According to WC, HgZn2SSe2 [Cm] has a unit cell volume (12 atoms) of 283.3 Å³.
According to DFT-LDA, Zn6SSe5 [P3m1] has a volume of the unit cell of 253.6 Å³ and a number of formula units Z of 1.
At the Stillinger-Weber (force field) level, Zn2SeTe [Pm] shows a unit cell volume (12 atoms) of 307.2 Å³ and a volume per atom of 25.60 Å³.
At the r²SCAN level, CaNiIn4 [Cmcm] shows a unit cell volume (24 atoms) of 536.9 Å³.
According to r²SCAN, KIr2SnSb [P4/nmm] has a conventional cell volume of 257.0 Å³ and a number of atoms in the cell of 10.
At the SevenNet-0 (machine-learned potential) level, Ba2HfZrO6 [P4/mmm] shows a cell volume of 151.2 Å³ and a number of formula units Z of 1.
At the GGA-PBEsol level, MnGeN2 (manganese germanium nitride) [P-4m2] shows a unit-cell volume (Z = 1) of 44.60 Å³.
According to GGA-PBE, BS (boron monosulfide) [R-3m] has a conventional cell volume (hexagonal axes) of 198.0 Å³, a number of formula units Z of 6 and a volume per atom of 16.50 Å³.